r2SCAN predicts that Pt$_4$AlSi$_3$ (Pm) has a plasma frequency of 4.27 eV, a rms Fermi velocity of 7.36 ×10⁵ m/s, a resistivity times mean free path of 20.7 ×10⁻¹⁶ Ω m², a lowest plasma frequency of 3.73 eV, a highest plasma frequency of 4.81 eV and a resistivity times mean free path along best axis of 17.1 ×10⁻¹⁶ Ω m². r2SCAN gives HfPt2Cu (P4/mmm) a plasma frequency of 5.21 eV, a rms Fermi velocity of 8.43 ×10⁵ m/s, a resistivity times mean free path of 15.5 ×10⁻¹⁶ Ω m², a lowest plasma frequency of 3.43 eV, a highest plasma frequency of 5.90 eV and a resistivity times mean free path along best axis of 11.9 ×10⁻¹⁶ Ω m². r2SCAN gives Zr$_9$Ni$_{11}$ (I4/m) a plasma frequency of 2.16 eV, a rms Fermi velocity of 2.28 ×10⁵ m/s, a resistivity times mean free path of 25.7 ×10⁻¹⁶ Ω m², a lowest plasma frequency of 2.10 eV, a highest plasma frequency of 2.19 eV and a resistivity times mean free path along best axis of 25.3 ×10⁻¹⁶ Ω m². r2SCAN predicts that Hf$_3$Fe$_4$P$_4$ (Immm) has a plasma frequency of 2.40 eV, a rms Fermi velocity of 2.26 ×10⁵ m/s, a resistivity times mean free path of 22.8 ×10⁻¹⁶ Ω m², a lowest plasma frequency of 2.18 eV, a highest plasma frequency of 2.69 eV and a resistivity times mean free path along best axis of 19.8 ×10⁻¹⁶ Ω m². r2SCAN gives YMgZn$_2$Ga$_2$ (P$\bar{3}$m1) a plasma frequency of 5.32 eV, a rms Fermi velocity of 8.62 ×10⁵ m/s, a resistivity times mean free path of 15.4 ×10⁻¹⁶ Ω m², a lowest plasma frequency of 4.95 eV, a highest plasma frequency of 6.00 eV and a resistivity times mean free path along best axis of 12.4 ×10⁻¹⁶ Ω m². r2SCAN gives Cu$_{10}$ZnAl$_6$ (P$\bar{3}$1m) a plasma frequency of 5.58 eV, a rms Fermi velocity of 8.85 ×10⁵ m/s, a resistivity times mean free path of 15.3 ×10⁻¹⁶ Ω m², a lowest plasma frequency of 5.30 eV, a highest plasma frequency of 6.10 eV and a resistivity times mean free path along best axis of 13.4 ×10⁻¹⁶ Ω m². r2SCAN predicts that NaBa$_2$OsO$_6$ (Fm$\bar{3}$m) has a plasma frequency of 1.13 eV, a rms Fermi velocity of 1.51 ×10⁵ m/s, a resistivity times mean free path of 67.9 ×10⁻¹⁶ Ω m² and a spin polarisation of current of 99 %. r2SCAN gives V2Si (Pnma) a plasma frequency of 1.49 eV, a rms Fermi velocity of 2.17 ×10⁵ m/s, a resistivity times mean free path of 50.6 ×10⁻¹⁶ Ω m², a lowest plasma frequency of 1.37 eV, a highest plasma frequency of 1.65 eV and a resistivity times mean free path along best axis of 39.0 ×10⁻¹⁶ Ω m². r2SCAN gives MoPd2Au2 (P-3m1) a plasma frequency of 6.57 eV, a rms Fermi velocity of 5.34 ×10⁵ m/s, a resistivity times mean free path of 7.90 ×10⁻¹⁶ Ω m², a lowest plasma frequency of 4.69 eV, a highest plasma frequency of 7.33 eV and a resistivity times mean free path along best axis of 6.13 ×10⁻¹⁶ Ω m². r2SCAN gives Sc5IrGa4 (P4/mmm) a plasma frequency of 3.23 eV, a rms Fermi velocity of 4.03 ×10⁵ m/s, a resistivity times mean free path of 21.2 ×10⁻¹⁶ Ω m², a lowest plasma frequency of 2.47 eV, a highest plasma frequency of 3.55 eV and a resistivity times mean free path along best axis of 18.3 ×10⁻¹⁶ Ω m². r2SCAN predicts that Ta$_3$V$_2$Ru (P4/mmm) has a plasma frequency of 5.61 eV, a rms Fermi velocity of 4.56 ×10⁵ m/s, a resistivity times mean free path of 7.74 ×10⁻¹⁶ Ω m², a lowest plasma frequency of 4.01 eV, a highest plasma frequency of 6.26 eV and a resistivity times mean free path along best axis of 6.11 ×10⁻¹⁶ Ω m². r2SCAN gives La$_2$ZnAl$_3$ (P6$_3$/mmc) a plasma frequency of 3.41 eV, a rms Fermi velocity of 4.97 ×10⁵ m/s, a resistivity times mean free path of 22.0 ×10⁻¹⁶ Ω m², a lowest plasma frequency of 2.98 eV, a highest plasma frequency of 4.14 eV and a resistivity times mean free path along best axis of 15.0 ×10⁻¹⁶ Ω m².